Calculated properties

According to r2SCAN, K<sub>3</sub>B<sub>6</sub>O<sub>10</sub>Cl (KBOC) (space group R3m, #160) has a mean on site force constant (K) of 43 N/m, a mean on site force constant (B) of 598 N/m, a mean on site force constant (O) of 443 N/m and a mean on site force constant (Cl) of 21 N/m.

At the r2SCAN level, Pt<sub>11</sub>Ga<sub>5</sub> (space group P2/m, #10) shows a formation energy of -0.54 eV/atom.